r2SCAN+U predicts that SrCoO2 (P3121) has a density ρ of 4.87 g/cm3 and an E_hull (compound itself excluded from the hull) of 41 meV/atom.
r2SCAN+rVV10 predicts that YSiTe3 (R-3) has a magnetization M of 0.00 μB/atom.
DFT-HSE06 gives Sc2MoO6 (P312) a computed electronic band gap of 3.52 eV.
DFT-r2SCAN predicts that Co3V3O8 (R-3m) has a maximum local magnetic moment of 2.36 μ_B, a saturation magnetisation μ_0M_s of 0.00 T and a ferromagnetic stabilization energy relative to the lowest competing magnetic order of -93 meV per magnetic atom.
DFT (LDA) predicts that ZrSi (Pnma) (constrained to the TiSi lattice) has a density of states N(E) averaged over approximately EF ± 0.2 eV of 0.222 states/eV per atom.
DFT-PBEsol gives (111)-oriented silicon with a mixed monolayer (⅓ F, ⅔ OCH3) under an applied strain of +1% a grafting energy of -0.606 eV per site.
DFT-HSE06 gives Y3ScAl2N6 (C2) (remark: doubtful: it includes the strain energy of another functional's geometry) an enthalpy of mixing ΔH_mix from the Immm end members Sc2AlN3 and Y2AlN3 of 21.86 meV/atom.
In experiments on Zn2GeO4 (willemite, R-3), the band gap is 4.6 eV. GW (G0W0@r2SCAN) gives Zn2GeO4 (I-42d) (start: r²SCAN) a computed electronic band gap of 4.46 eV.
In experiments on AlN (P63mc), the electronic permittivity is 4.6. In experiments on AlN (wurtzite, P63mc), the refractive index is 2.15 (300 K, infrared). PBE+D3(BJ) gives layered hexagonal AlN (P63/mmc before relaxation) a direction-averaged optical dielectric constant of 4.615, a zero-frequency electronic refractive index (directional average) of 2.148 and a Δn (ne − no) of 0.108.
DFT (LDA) gives ScB4N5 (R3m) (on the lattice of AlB4N5) a computed electronic band gap of 1.81 eV.
DFT-r2SCAN gives NaZnN (P4/nmm) an average volume per atom of 12.6 Å3/atom.
r2SCAN+rVV10 predicts that Cs2TlInCl6 (P2_1/c) has an average volume per atom of 32.9 Å3/atom.